We ran r2SCAN meta-GGA on ErVO4 (I41/amd) and found that its conventional cell volume (24 atoms) is 310.6 Å³.